Computed values

Q: What does DFT (r2SCAN) give for tetragonal Mg1 Rh3 Zr2 (space group P4/mmm, No. 123)?
A: The unscreened free-electron (Drude) plasma energy is 4.18 eV, the unscreened plasma energy (minimum over polarisation directions) is 2.76 eV, the lowest plasmon frequency is 12.55 eV, the LSPR quality factor −ε′/ε″ (λ = 633 nm) is 0.02, the solar absorptance at zero transmittance is 45 % and the VLT (10 nm film) is 34 %.

Q: What does hybrid DFT (HSE06) give for monoclinic Pd3 Pt1 Te1 (space group C2/m, No. 12)?
A: The calculated energy band gap is 0.00 eV.

Task: estimate the DFT (r2SCAN) result for tetragonal Au1 In2 Mg2 (space group I4/mmm, No. 139).
Answer: DOS at the Fermi level (SOC included) 0.35 per eV per atom

Q: What does r2SCAN + SOC give for holes in orthorhombic Ca3 O7 Sn2 (space group Cmc21, No. 36) (remark: The holes are so heavy that they may hop rather than move in bands, which the calculation assumes)?
A: The thermoelectric power at 900 K and a carrier density of 1e+18 cm⁻³ is 891 μV K⁻¹, the thermoelectric power at 900 K and a carrier density of 1e+19 cm⁻³ is 692 μV K⁻¹, the thermoelectric power at 900 K and a carrier density of 1e+20 cm⁻³ is 494 μV K⁻¹ and the thermoelectric power at 900 K and a carrier density of 1e+21 cm⁻³ is 296 μV K⁻¹.

Q: What does DFT (r2SCAN) give for hexagonal Cu1 Pb1 Y1 (space group P63mc, No. 186)?
A: The shear modulus of elasticity is 51.0 GPa, the E-modulus is 125 GPa, the Poisson's ratio (μ) is 0.23, the D_calc is 8.89 g/cc, the hydrostatic bulk modulus is 76.0 GPa and the universal elastic anisotropy (A_U) is 0.15.

Q: What does r2SCAN + SOC give for pyrite-type PdN2 (space group Pa-3) (remark: The undoped crystal's own electrons and holes change the coefficient by 10 μV/K or more up to 10²⁰ per cm³ at 300 K, up to 10²¹ at 600 K and up to 10²¹ at 900 K, and the second set's often at heavier doping and lower temperature too. Those values hang on the gap, and on giving electrons and holes the same relaxation time. r2SCAN usually makes a gap too narrow. HSE06 gives these bands a gap of 0.16 eV)?
A: The number density of carriers of each sign without doping at room temperature is 4.4e+19 cm⁻³, the number density of carriers of each sign without doping at 600 K is 1.9e+20 cm⁻³ and the number density of carriers of each sign without doping at 900 K is 4.5e+20 cm⁻³.

Q: What does DFT (r2SCAN) give for orthorhombic Hf1 Sc1 Zr14 (space group Amm2, No. 38)?
A: The Sc 3d orbital occupancy per atom is 1.9, the centroid of the occupied Sc 3d PDOS (E_F = 0) is -1.21 eV, the Hf 5d orbital occupancy per atom is 2.9, the centroid of the occupied Hf 5d PDOS (E_F = 0) is -1.41 eV, the Zr 4d orbital occupancy per atom is 3.1 and the centroid of the occupied Zr 4d PDOS (E_F = 0) is -1.39 eV.

Q: What does hybrid DFT (HSE06) give for monoclinic Au1 Cl2 H1 Rb4 (space group P2/m, No. 10)?
A: The calculated direct gap E_g^dir is 3.51 eV, the bandgap calculated with spin–orbit coupling (SOC) is 3.41 eV and the calculated lowest direct bandgap including spin-orbit interaction is 3.41 eV.

Q: What does r2SCAN+D3(BJ) give for trigonal Cd6 S5 Se1 (space group P31m, No. 157)?
A: The formation energy is -0.83 eV per atom.

Task: estimate the DFT (r2SCAN) result for rhombohedral Cu2 Mn1 S8 Sn3 (space group R-3m, No. 166).
Answer: minimum copper–sulfur bond distance d_min 2.28 Å, minimum manganese–sulfur bond distance d_min 2.55 Å and minimum tin–sulfur bond distance d_min 2.57 Å

Task: estimate the rVV10 result for WMo2TiSe8 (space group P3m1).
Answer: K_0 48 GPa

Q: What does r2SCAN+rVV10 give for BaEuMgSb2 (space group Cmc21)?
A: The stiffness coefficient c44 is 16.3 GPa, the stiffness coefficient c55 is 30.5 GPa and the stiffness coefficient c66 is 36.7 GPa.

Task: estimate the DFT (r2SCAN) result for orthorhombic Ag2 Au1 Ba1 Zn1 (space group Imm2, No. 44).
Answer: ε_2^inter(3 eV) 4.7 and ε_2^inter(5 eV) 4.3

Q: What does DFT (LDA) give for monoclinic As1 N1 O1 Th2 (space group Cm, No. 8) (remark: doubtful: it includes the strain energy of another functional's geometry)?
A: The total energy with respect to the P3m1-ordered phase is 2.485 meV atom⁻¹.

Q: What does r2SCAN+rVV10 give for cubic Mo(100)/tetragonal Ba3SiO5(001)?
A: The minimum interfacial distance is 2.06 Å and the interface dipole (ID) is 3.44 eV.

Q: What does DFT (r2SCAN) give for tetragonal Co5 Fe4 (space group I4/mmm, No. 139)?
A: The D_calc is 8.41 g/cc, the decomposition energy (negative if stable) is 51 meV atom⁻¹, the cohesive energy (E_coh) is 4.84 eV per atom and the density of states at the Fermi level is 0.60 per eV per atom.

Q: What does DFT (r2SCAN) give for rhombohedral Lu6 O12 Ru1 (space group R-3, No. 148) (evaluated at temperature T = 300 K)?
A: The phonon frequency below which 50% of the heat is carried for a grain size of 100 nm is 56 cm⁻¹ and the phonon frequency below which 90% of the heat is carried for a grain size of 100 nm is 311 cm⁻¹.

Task: estimate the DFT (r2SCAN) result for rhombohedral Cr3 Fe1 Mo2 (space group R-3m, No. 166).
Answer: stiffness coefficient c11 375 GPa, stiffness coefficient c12 204 GPa, stiffness coefficient c13 172 GPa, stiffness coefficient c33 379 GPa, stiffness coefficient c44 75.0 GPa and stiffness coefficient c14 15.7 GPa

Task: estimate the r2SCAN+U result for Nd2Cu(SO4)2(TeO3)2 (space group P-1).
Answer: ⟨μ_spin(Cu)⟩ including induced moments 1 μB

Task: estimate the r2SCAN+U result for the monoclinic Fe1 O8 P2 Sn1(0 1 0) surface (space group P21/m, No. 11) (terminated by 2 O, with FeSnP2O4 beneath).
Answer: calculated E_g,surf 1.59 eV

Task: estimate the PBEsol + SOC result for CuAu3 (space group Pm-3m).
Answer: energy below which phonons contribute half of the electrical resistivity at 77 K 8.9 meV

Q: What does hybrid DFT (HSE06) give for the W 4f7/2 core level of triclinic copper tungstate (space group P-1, No. 2)?
A: The binding energy below the valence band edge is 32.40 eV.

Task: estimate the DFT-PBEsol result for tetragonal At1 La3 O4 (space group P4/mmm, No. 123).
Answer: lowest ω_opt(Γ) (< 0 if imaginary) 37.59 cm⁻¹, relative permittivity ε_r (electronic contribution, averaged over directions) 5.187, isotropically averaged refractive index n(λ → ∞) 2.277 and refractive index difference n_e − n_o -0.197

Task: estimate the r2SCAN+rVV10 result for monoclinic As1 Fr1 H1 (space group C2/m, No. 12).
Answer: hole effective mass along the b axis 0.37 m_0, m* of holes at 17° from the normal to (001) 0.70 m_0 and effective mass of holes at 17° to the a-axis 2.0 m_0